With r²SCAN+U, we obtain for ScV2O6 in Cm a mean Bader effective charge Q$_{B}$ of Sc of 2.18 e, a mean Bader effective charge Q$_{B}$ of V of 2.25 e and a mean Bader effective charge Q$_{B}$ of O of -1.11 e. With r²SCAN, we obtain for BaMgAgAs2 in I-4m2 a ρλ figure of merit along the worst transport axis of 27.8 ×10⁻¹⁶ Ω m².